Simulation summary

At the DFT-r2SCAN level, monoclinic HgAgPS4 [Pc] shows a band center ε_3p − E_VBM of occupied S states of -2.82 eV. At the DFT-HSE06 level, Mn2ThO6 [C2/m] shows a calculated electronic band gap of 2.2 eV.